First-principles data

Calculations on Pd7GaAs2 (#139) with r2SCAN meta-GGA yield an energy above hull of 31 meV/atom, a cohesive energy of 4.16 eV/atom, a states at Fermi level of 0.29 per eV per atom, an unenhanced Sommerfeld coefficient of 6.9 mJ/(mol K²) and a density of 10.09 g/cm³.

With r2SCAN meta-GGA, we obtain for Ru2MnAl (Fm-3m) an energy above hull of 0.0 meV/atom, a cohesive energy of 5.34 eV/atom, a states at Fermi level of 0.41 per eV per atom, an unenhanced Sommerfeld coefficient of 3.84 mJ/(mol K²) and a density of 8.97 g/cm³.

Calculations on Sr8ZnIn2 (#12) with r2SCAN meta-GGA yield an energy above hull of 18 meV/atom, a cohesive energy of 2.14 eV/atom, a states at Fermi level of 0.52 per eV per atom, an unenhanced Sommerfeld coefficient of 13.4 mJ/(mol K²) and a density of 3.69 g/cm³.

With r2SCAN meta-GGA, we obtain for FePd3Au2 (#65) an energy above hull of 0.0 meV/atom, a cohesive energy of 4.11 eV/atom, a states at Fermi level of 0.40 per eV per atom, an unenhanced Sommerfeld coefficient of 5.70 mJ/(mol K²), a density of 13.74 g/cm³ and a formation energy with spin-orbit coupling of -0.150 eV/atom.

Calculations on Y3Pd4Sn4 (Immm) with r2SCAN meta-GGA yield an energy above hull of 81 meV/atom, a cohesive energy of 4.62 eV/atom, a states at Fermi level of 0.43 per eV per atom, an unenhanced Sommerfeld coefficient of 11.2 mJ/(mol K²), a density of 8.07 g/cm³ and a formation energy with spin-orbit coupling of -0.817 eV/atom.

With r2SCAN meta-GGA, we obtain for Sc4Co2PdZn (#166) an energy above hull of 47 meV/atom, a cohesive energy of 4.35 eV/atom, a states at Fermi level of 0.51 per eV per atom, an unenhanced Sommerfeld coefficient of 9.68 mJ/(mol K²) and a density of 5.74 g/cm³.

Calculations on TiRu3Al2 (P4/mmm) with r2SCAN meta-GGA yield an energy above hull of 18 meV/atom, a cohesive energy of 5.91 eV/atom, a states at Fermi level of 0.69 per eV per atom, an unenhanced Sommerfeld coefficient of 9.72 mJ/(mol K²) and a density of 8.20 g/cm³.

With r2SCAN meta-GGA, we obtain for TaNb6Al (#200) an energy above hull of 0.0 meV/atom, a cohesive energy of 6.40 eV/atom, a states at Fermi level of 0.86 per eV per atom, an unenhanced Sommerfeld coefficient of 16.24 mJ/(mol K²), a density of 8.88 g/cm³ and a formation energy with spin-orbit coupling of -0.136 eV/atom.

Calculations on NaBa3Ru2O9 (#194) with r2SCAN meta-GGA yield an energy above hull of 0.0 meV/atom, a cohesive energy of 5.14 eV/atom, a states at Fermi level of 0.31 per eV per atom, an unenhanced Sommerfeld coefficient of 10.8 mJ/(mol K²) and a density of 6.01 g/cm³.

Calculations on Sc2CoGa8 (P4/mmm) with r2SCAN meta-GGA yield an energy above hull of 0.0 meV/atom, a cohesive energy of 3.69 eV/atom, a states at Fermi level of 0.32 per eV per atom, an unenhanced Sommerfeld coefficient of 8.4 mJ/(mol K²) and a density of 6.60 g/cm³.

Calculations on Ti2Nb3Al4 (#12) with r2SCAN meta-GGA yield an energy above hull of 39 meV/atom, a cohesive energy of 5.15 eV/atom, a states at Fermi level of 0.52 per eV per atom, an unenhanced Sommerfeld coefficient of 11.07 mJ/(mol K²) and a density of 5.36 g/cm³.

With r2SCAN meta-GGA, we obtain for SrCa2Al6 (#191) an energy above hull of 85 meV/atom, a cohesive energy of 3.31 eV/atom, a states at Fermi level of 0.46 per eV per atom, an unenhanced Sommerfeld coefficient of 9.72 mJ/(mol K²) and a density of 2.51 g/cm³.

Calculations on CaPdIn3 (#62) with r2SCAN meta-GGA yield an energy above hull of 37 meV/atom, a cohesive energy of 3.25 eV/atom, a states at Fermi level of 0.33 per eV per atom, an unenhanced Sommerfeld coefficient of 3.85 mJ/(mol K²) and a density of 6.89 g/cm³.

With r2SCAN+rVV10, we obtain for Ba2CuAuAs2 (#187) an energy above hull of 16 meV/atom, a cohesive energy of 4.07 eV/atom, a states at Fermi level of 0.07 per eV per atom, an unenhanced Sommerfeld coefficient of 0.96 mJ/(mol K²), a density of 7.29 g/cm³ and a formation energy with spin-orbit coupling of -0.984 eV/atom.

Calculations on Pd6Cu3In (#11) with r2SCAN meta-GGA yield an energy above hull of 38 meV/atom, a cohesive energy of 4.11 eV/atom, a states at Fermi level of 0.30 per eV per atom, an unenhanced Sommerfeld coefficient of 7.0 mJ/(mol K²) and a density of 10.88 g/cm³.

Calculations on PbCr5S8 (#12) with r2SCAN meta-GGA yield an energy above hull of 0.0 meV/atom, a cohesive energy of 4.13 eV/atom, a states at Fermi level of 0.22 per eV per atom, an unenhanced Sommerfeld coefficient of 7.1 mJ/(mol K²), a density of 4.56 g/cm³ and a formation energy with spin-orbit coupling of -0.982 eV/atom.

Calculations on La3SbPO (#11) with r2SCAN+rVV10 yield an energy above hull of 45 meV/atom, a cohesive energy of 5.80 eV/atom, a states at Fermi level of 0.42 per eV per atom, an unenhanced Sommerfeld coefficient of 6.00 mJ/(mol K²), a density of 5.57 g/cm³ and a formation energy with spin-orbit coupling of -2.154 eV/atom.

Calculations on Zr4Ru7Si6 (#229) with r2SCAN meta-GGA yield an energy above hull of 46 meV/atom, a cohesive energy of 6.41 eV/atom, a states at Fermi level of 0.51 per eV per atom, an unenhanced Sommerfeld coefficient of 20.4 mJ/(mol K²) and a density of 7.97 g/cm³.

Calculations on BaSr2As (R3m) with r2SCAN+rVV10 yield an energy above hull of 77 meV/atom, a cohesive energy of 3.09 eV/atom, a states at Fermi level of 0.05 per eV per atom, an unenhanced Sommerfeld coefficient of 0.48 mJ/(mol K²) and a density of 3.30 g/cm³.

With r2SCAN meta-GGA, we obtain for Ti2Au3Zn3 (R3m) an energy above hull of 30 meV/atom, a cohesive energy of 3.34 eV/atom, a states at Fermi level of 0.30 per eV per atom, an unenhanced Sommerfeld coefficient of 5.60 mJ/(mol K²), a density of 11.59 g/cm³ and a formation energy with spin-orbit coupling of -0.356 eV/atom.

With r2SCAN+rVV10, we obtain for Co2AsTe2 (#194) an energy above hull of 43 meV/atom, a cohesive energy of 3.78 eV/atom, a states at Fermi level of 0.47 per eV per atom, an unenhanced Sommerfeld coefficient of 5.55 mJ/(mol K²), a density of 7.85 g/cm³ and a formation energy with spin-orbit coupling of -0.165 eV/atom.

Calculations on Ir2Zn3Sn2 (#194) with r2SCAN meta-GGA yield an energy above hull of 7 meV/atom, a cohesive energy of 3.88 eV/atom, a states at Fermi level of 0.41 per eV per atom, an unenhanced Sommerfeld coefficient of 6.79 mJ/(mol K²), a density of 10.99 g/cm³ and a formation energy with spin-orbit coupling of -0.270 eV/atom.

With r2SCAN meta-GGA, we obtain for Ca4AgCd3 (#166) an energy above hull of 15 meV/atom, a cohesive energy of 2.14 eV/atom, a states at Fermi level of 0.49 per eV per atom, an unenhanced Sommerfeld coefficient of 9.28 mJ/(mol K²) and a density of 4.64 g/cm³.

Calculations on Ta2RhAu (P4mm) with r2SCAN meta-GGA yield an energy above hull of 26 meV/atom, a cohesive energy of 6.51 eV/atom, a states at Fermi level of 0.52 per eV per atom, an unenhanced Sommerfeld coefficient of 4.96 mJ/(mol K²), a density of 16.43 g/cm³ and a formation energy with spin-orbit coupling of -0.342 eV/atom.